Computed values

According to r2SCAN+SOC, electron transport in SrZrSe3 [Pnma, No. 62] (remark: The undoped crystal's own electrons and holes change the coefficient by 10 μV/K or more up to 10¹⁹ per cm³ at 600 K and up to 10¹⁹ at 900 K, and the second set's often at heavier doping and lower temperature too. Those values hang on the gap, and on giving electrons and holes the same relaxation time. r2SCAN usually makes a gap too narrow. HSE06 gives these bands a gap of 0.69 eV) has a peak thermoelectric power factor per relaxation time at 300 K of 4.2 ×10¹⁰ W/(m K² s), a peak thermoelectric power factor per relaxation time at 600 K of 11 ×10¹⁰ W/(m K² s) and a peak thermoelectric power factor per relaxation time at 900 K of 18 ×10¹⁰ W/(m K² s).
According to r2SCAN+SOC, p-type carriers in Pd5GaP [P4/mmm, No. 123] (remark: The undoped crystal's own electrons and holes change the coefficient by 10 μV/K or more up to 10²⁰ per cm³ at 300 K, up to 10²¹ at 600 K and up to 10²¹ at 900 K, and the second set's often at heavier doping and lower temperature too. Those values, of which some even have their sign reversed, hang on the overlap, and on giving electrons and holes the same relaxation time. r2SCAN can close a real gap) has a peak thermoelectric power factor per relaxation time at 300 K of 4e-05 ×10¹⁰ W/(m K² s), a peak thermoelectric power factor per relaxation time at 600 K of 0.12 ×10¹⁰ W/(m K² s) and a peak thermoelectric power factor per relaxation time at 900 K of 0.69 ×10¹⁰ W/(m K² s).